Calculated properties

According to r2SCAN+rVV10 with HSE06 band edges, Fm-3m Al(111) on Immm LiC(101) (remark: this method failed a lab check: a barrier's change between two metals on one substrate) has an electron Schottky barrier of 0.433 eV and a hole Schottky barrier of 4.21 eV.
According to r2SCAN with hybrid band edges, a-SiO₀.₄₄N₁.₀₄/GaP (remark: a learned potential made the glass; this method failed its lab check) has an electron barrier height of 2.337 eV and a hole barrier height of 1.214 eV.
At the r2SCAN with HSE06 band edges level, the 6H-SiC(0001̄)–RuAl interface (remark: this method failed its lab check) shows an electron Schottky barrier of 2.05 eV and a hole Schottky barrier of 0.86 eV.
According to r2SCAN with HSE06 band edges, the AlP(001)–NbGe₂ interface (remark: this method failed a lab check: a barrier's change between two contacts on one III–V crystal; this method failed a lab check: a barrier's change between two nitrides or other such compounds on Si or Ge) has an electron Schottky barrier of 0.55 eV and a hole Schottky barrier of 1.71 eV.
According to r2SCAN with HSE06 band edges, YAs on SiGe(001) (remark: this method failed its lab check) has an electron Schottky barrier of 0.46 eV and a hole Schottky barrier of 0.58 eV.
According to r2SCAN+rVV10 with HSE06 band edges, cubic ZrO₂(110) covered by monoclinic MoO₂(101̄), fit 3 (remark: this method failed a lab check: a barrier's change between two metals on one substrate) has an electron Schottky barrier of 2.06 eV and a hole Schottky barrier of 2.93 eV.
According to r2SCAN+rVV10 with HSE06 band edges, CaPdF₆(011̄2) covered by NiGe(001) (remark: this method failed a lab check: a barrier's change between two metals on one substrate) has an electron Schottky barrier of 0.621 eV and a hole Schottky barrier of 3.81 eV.
At the r2SCAN with HSE06 band edges level, the Si(111)–Lu₃Si₅ interface, with interfacial Mg (remark: this method failed its lab check) shows an electron Schottky barrier of 0.28 eV and a hole Schottky barrier of 0.84 eV.
At the r2SCAN with HSE06 band edges level, FeCo2Ga on 6H-SiC(0001) (remark: this method failed its lab check) shows an electron Schottky barrier of 0.93 eV and a hole Schottky barrier of 1.98 eV.
At the r2SCAN with hybrid band edges level, a-Al₀.₉In₀.₁O₁.₅/4H-SiC (remark: a learned potential made the glass; this method failed a lab check: barrier for electrons) shows an electron barrier height of -0.181 eV.
According to r2SCAN with hybrid band edges, a-Tm₀.₆B₀.₄O₁.₅/Si (remark: a learned potential made the glass; this method failed its lab check; 4f levels left out) has an electron barrier height of 2.362 eV and a hole barrier height of 3.362 eV.
According to r2SCAN+rVV10 with HSE06 band edges, rhombohedral GeTe(112̄0) covered by Mo₅Si₃(101) (remark: this method failed a lab check: a barrier's change between two metals on one substrate) has an electron Schottky barrier of 0.844 eV.
According to r2SCAN+rVV10 with HSE06 band edges, SrS(100) covered by Nb(100) (remark: this method failed a lab check: a barrier's change between two metals on one substrate) has an electron Schottky barrier of 0.302 eV and a hole Schottky barrier of 3.11 eV.
At the r2SCAN+rVV10 with HSE06 band edges level, P4/mmm Sr2Nb5O9(001) on F-43m CdS(100) (remark: this method failed a lab check: a barrier's change between two metals on one substrate) shows an electron Schottky barrier of -0.25 eV and a hole Schottky barrier of 2.36 eV.
According to r2SCAN+rVV10 with HSE06 band edges, Ir(111)/rock salt-type BaO(001) has an electron Schottky barrier of 1.90 eV.
According to r2SCAN+rVV10 with HSE06 band edges, SiO₂(001) [P4₁2₁2] covered by Ti₂AlN(0001) (remark: this method failed a lab check: a barrier's change between two metals on one substrate) has an electron Schottky barrier of 2.61 eV and a hole Schottky barrier of 4.95 eV.
According to r2SCAN+rVV10 with HSE06 band edges, ZnF₂(110) covered by Ni₃P(110) (remark: this method failed a lab check: a barrier's change between two metals on one substrate) has an electron Schottky barrier of 1.48 eV and a hole Schottky barrier of 4.68 eV.
At the r2SCAN+rVV10 with HSE06 band edges level, Si₂N₂O(010) covered by Cu(111), fit 2 (remark: this method failed a lab check: a barrier's change between two metals on one substrate) shows an electron Schottky barrier of 4.10 eV and a hole Schottky barrier of 2.55 eV.
According to r2SCAN+rVV10 with HSE06 band edges, Fd-3m LaNi2(111) on F-43m AlSb(111)B, fit 2 (remark: this method failed a lab check: a barrier's change between two metals on one substrate) has an electron Schottky barrier of 0.623 eV and a hole Schottky barrier of 0.931 eV.
At the r2SCAN with HSE06 band edges level, the GaSb(100)–Be interface (remark: this method failed a lab check: a barrier's change between two contacts on one III–V crystal; this method failed a lab check: a barrier's change between two nitrides or other such compounds on Si or Ge) shows an electron Schottky barrier of 0.33 eV and a hole Schottky barrier of 0.21 eV.
At the r2SCAN with HSE06 band edges level, the Ga₂AsSb(001)–NiB interface (remark: this method failed its lab check) shows an electron Schottky barrier of 0.16 eV and a hole Schottky barrier of 0.26 eV.
According to r2SCAN+rVV10 with HSE06 band edges, TiO₂(101) [I4₁/amd] covered by Pt(111), fit 2 (remark: this method failed a lab check: a barrier's change between two metals on one substrate) has an electron Schottky barrier of 0.512 eV and a hole Schottky barrier of 3.08 eV. As measured, Pt on TiO2 (rutile) has a Schottky barrier for electrons of 0 eV (n-type, in hydrogen atmosphere).
At the r2SCAN with HSE06 band edges level, the GaP(100)–MoIr interface (remark: this method failed its lab check) shows an electron Schottky barrier of 1.18 eV and a hole Schottky barrier of 1.06 eV.
According to r2SCAN+rVV10 with HSE06 band edges, SiGe(110) covered by Cu(100) (remark: this method failed a lab check: a barrier's change between two metals on one substrate) has an electron Schottky barrier of 0.798 eV and a hole Schottky barrier of 0.210 eV.